DFT results

crystal  symmetry  system  method  Δz of surface Er (positive away from the slab center) [Å]  Δz of surface Au (positive away from the slab center) [Å]  Δz of surface Sn (positive away from the slab center) [Å]
half-Heusler ErAuSn  F-43m  (110) surface, ending in ErAuSn over ErAuSn  r2SCAN  -0.05  -0.09  0.22